compound & symmetry & system & functional & remark & result & measured \\
\hline
manganese nickel nitride Mn$_2$Ni$_2$N & No. 123 & - & r2SCAN meta-GGA & - & maximum on-site magnetic moment 3.06 μB; saturation magnetization 0.00 T; spin polarization ratio at the Fermi energy (absolute value) 0.0 %; energy change from FM to the most stable non-FM ordering -9 meV per magnetic atom & - \\
vanadium tungsten silicide VWSi$_4$ & No. 65 & - & DFT (PBEsol) & - & bulk modulus B 209 GPa & - \\
CsCoVF6 & Imma & - & r2SCAN+U & - & average volume per atom 15.9 Å³/atom & - \\
Sc$_4$SN$_3$ & No. 221 & - & PET-OMAD-S (machine-learned potential) & - & Hill-averaged shear modulus G$_H$ 135.1 GPa; aggregate Young's modulus Y (VRH) 318.6 GPa; maximum zone-centre phonon frequency ω$_{max}$ of the modelled cell 581.4 1/cm; E$_{mix}$ (ref. ScS and ScN, both Fm-3m) 246.4 meV atom⁻¹; VRH Poisson's ratio 0.179; longitudinal wave velocity of the polycrystalline aggregate 9.084 km s⁻¹ & - \\
ordered NbAs$_{1.5}$P$_{0.5}$ & No. 8 & - & DFT (PBEsol) & - & average distance from As to its 6 nearest neighbors 2.716 angstrom; average distance from P to its 6 nearest neighbors 2.625 angstrom & - \\
PbClF & P31m & - & r2SCAN+rVV10 & - & minimum optical vibrational frequency 53 1/cm; phonon ω$_{max}$ 323 1/cm & - \\
calcium manganese oxide CaMn$_2$O$_4$ & No. 63 & - & r2SCAN+rVV10 & - & maximum on-site magnetic moment 3.16 μB; saturation magnetization 0.00 T; energy change from FM to the most stable non-FM ordering -30 meV per magnetic atom & CaMn2O4 (orthorhombic, Pbcm): ordered moment 3.6 μB (for Mn, 4.2 K) \\
SiS$_2$ & No. 146 & - & HSE06 hybrid DFT & - & calculated minimum direct energy gap 4.45 eV & - \\
delafossite CuCoO$_2$ & - & - & PET-OMAD & - & MLIP-predicted thermal pressure coefficient αK_T at 300 K 3.66 MPa/K & - \\
HoBi & Fm-3m & - & r2SCAN+rVV10 & 4f moments left out & total magnetic moment per atom 0.00 μB/atom & - \\
cesium rhodium phosphide CsRh$_4$P$_3$ & No. 123 & - & r2SCAN meta-GGA & - & average volume per atom 19.1 Å³/atom & - \\
ScMg$_5$Au$_4$ intermetallic & No. 166 & spin-paired calculation & r2SCAN meta-GGA & - & formation energy per atom -0.60 eV/atom & - \\
ZrNiIr$_2$ intermetallic & No. 123 & - & r2SCAN meta-GGA & - & average volume per atom 14.7 Å³/atom & - \\
Lu2Si2O7 & C2/m & - & r2SCAN meta-GGA & - & formation energy per atom -3.48 eV/atom & - \\
omega-phase Ti & - & +1% [1-100] uniaxial strain & DFT-LDA & - & density of electronic states g(E) within roughly 0.2 eV on either side of the Fermi level 0.985 states/eV per atom; mean Fermi velocity ⟨v$_F$⟩ 2.376 10⁵ m/s; strain energy per atom 0.543 meV atom⁻¹; uniaxial stress (+ tensile, − compressive) 1.510 GPa & - \\
ordered Bi$_2$Se$_{0.5}$Te$_{2.5}$ & No. 10 & atomically thin sheet, layer number N = 1 & PBE+D3(BJ) & doubtful & cleaving energy 0.40 J m⁻² & - \\